formula  space group  system  method  remark  effective plasma frequency ωp from the DMFT optical spectral weight below 0.5 eV [eV]
HfV₂O₆  Pbcn  double counting: following, bands: r2scan, kelvin: 600, wavelength: 633  r²SCAN+DMFT at 600 K with no U on the anions, paramagnetic, from the conductivity under 0.5 eV  as a metal, which may be false  1.23